Task: estimate the HISS result for Al₃Ga₂BiAs₆ [P3m1].
Answer: cell volume per atom 24.4 Å^3/atom

Q: What does r²SCAN give for Pd₂NbMg [P4/mmm]?
A: The K0 is 144 GPa.

Task: estimate the r²SCAN result for AgY₂C [R-3m].
Answer: DOS(EF) 0.47 per eV per atom

Task: estimate the r²SCAN+rVV10 with HSE06 band edges result for a platinum interstitial (Ptᵢ) in rubidium hexachloroplatinate [Fm-3m] (at the chemical potential limit most favorable to the defect) (remark: further charges may be stable).
Answer: defect formation energy at the valence band maximum (q = -2) 7.18 eV

Task: estimate the r²SCAN+U result for VFeF₆ [R-3].
Answer: calculated electronic band gap 1.18 eV

Task: estimate the r²SCAN result for ScCu₂YO₄ [P-3m1].
Answer: ΔHf -2.55 eV atom⁻¹

Task: estimate the r²SCAN result for the Hf₅Si₃/ZnS(001) interface.
Answer: interface energy per unit area 0.18 J m⁻²

Q: What does r²SCAN with HSE06 band edges give for an oxygen interstitial (Oᵢ) in WBa₂O₃F₄ [Cc] (at the chemical potential limit most favorable to the defect)?
A: The formation energy with the Fermi level at midgap is 2.27 eV.

Q: What does r²SCAN give for Zn₆PtRhSr₂ [Fm-3m]?
A: The avg. Bader charge (Sr) is 1.43 e, the avg. Bader charge (Rh) is -1.17 e, the avg. Bader charge (Pt) is -1.50 e and the avg. Bader charge (Zn) is -0.03 e.

Task: estimate the PET-OMat-S (machine-learned potential) result for Al2SbBi [R-3m].
Answer: lowest q = 0 optical phonon frequency ν_opt (minus sign if imaginary) 56.24 1/cm

Q: What does r²SCAN+rVV10 give for a-Ge₁₄As₃₁Te₅₅ (at.%) (remark: a learned potential made the glass)?
A: The mass density is 5.268 g/cm^3, the Young's modulus is 19.579 GPa, the mean number of nearest neighbours is 2.640, the average bond distance is 2.631 Å and the formation energy per atom is 0.093 eV atom⁻¹.

Q: What does r²SCAN give for CdK₃B₅O₁₀ [P2₁/c]?
A: The ΔHf is -2.41 eV atom⁻¹.